Calculated properties

Q: What does r2SCAN+rVV10 give for monoclinic NbSr<sub>2</sub>Na<sub>3</sub>Se<sub>6</sub> [C2/m]?
A: The E<sub>hull</sub> is 56 meV/atom, the cohesive energy per atom is 4.03 eV/atom and the ρ is 4.33 g/cm³.

Task: estimate the r2SCAN with HSE06 band edges result for a Cl<sub>O</sub> center in double perovskite Ca<sub>2</sub>NaIO<sub>6</sub> (site 4e at 0.26 0.73 0.43).
Answer: ZPL for capture of a valence-band hole (initial charge state 0) 3.17 eV, reorganization energy for hole capture by the q = 0 defect 1.42 eV, mean energy of the phonons coupled to hole capture by a centre of charge 0 58 meV, lower-bound Huang-Rhys factor for capture of a hole by the defect with charge 0 24.3, crossing-point barrier for nonradiative multiphonon hole capture by the center in charge state 0 0.54 eV and emission peak energy for radiative hole capture in charge state 0 1.75 eV

Q: What does r²SCAN give for K5Bi2F12 [C2/m]?
A: The nearest-neighbour Bi–F distance is 2.23 Å and the nearest-neighbour K–F distance is 2.56 Å.

Q: What does r²SCAN give for tetragonal ZnCoSc<sub>2</sub> [P4/mmm]?
A: The slope of ln(magnetic moment) vs. ln(volume) is 1.26 and the inverse volume compressibility is 87.8 GPa.

Q: What does r²SCAN give for schiavinatoite (NbBO<sub>4</sub>)?
A: The effective mass of electrons is 4.90 m0.

Task: estimate the r2SCAN with HSE06 band edges result for a N<sub>O</sub> center in tetragonal Sr<sub>3</sub>GeO<sub>5</sub> [P4/ncc] (site 16g at 0.16 0.58 0.4).
Answer: no. of unpaired electrons for defect charge +1 2, no. of unpaired electrons for defect charge 0 1 and no. of unpaired electrons for defect charge -1 0.00

Task: estimate the r²SCAN result for gamma-LiBO<sub>2</sub> (temperature: 300, grain: 20).
Answer: lattice thermal conductivity along [001] at 300 K obtained by solving the BTE with r2SCAN force constants 37.89 W/m-K

Task: estimate the r²SCAN result for orthorhombic Ga<sub>6</sub>AgCu<sub>6</sub> [Immm].
Answer: average Bader volume of Cu 12.7 Å3, average Bader volume of Ag 18.1 Å3 and average Bader volume of Ga 14.7 Å3

Task: estimate the CHGNet 0.3.0 (machine-learned potential) result for monoclinic In<sub>2</sub>Al<sub>2</sub>PAs<sub>3</sub> [C2/m] (+1.2% biaxial strain in the (001) plane).
Answer: elastic strain energy 2.168 meV/atom and direction-averaged in-plane stress σ<sub>ip</sub> (positive for tension) 1.289 GPa

Q: What does r²SCAN give for triclinic LiRbS<sub>2</sub>O<sub>7</sub> [P-1]?
A: The energy gain upon hole self-trapping is 0.985 eV and the position of the hole polaron level relative to the valence band edge is 2.52 eV.

Task: estimate the HSE result for N on O's site next to N on O's site in α-quartz GeO2 [P3121].
Answer: M<sub>tot</sub> (q = +1) 1 μ_B, M<sub>tot</sub> (q = 0) 0 μ_B and M<sub>tot</sub> (q = -2) 0 μ_B

Q: What does r²SCAN give for Rh3Ir2Zn [P4/mmm]?
A: The 11 component of the elastic stiffness tensor in Voigt notation is 510 GPa, the 12 component of the elastic stiffness tensor in Voigt notation is 130 GPa, the 13 component of the elastic stiffness tensor in Voigt notation is 194 GPa, the 33 component of the elastic stiffness tensor in Voigt notation is 355 GPa, the 44 component of the elastic stiffness tensor in Voigt notation is 160 GPa and the 66 component of the elastic stiffness tensor in Voigt notation is 133 GPa.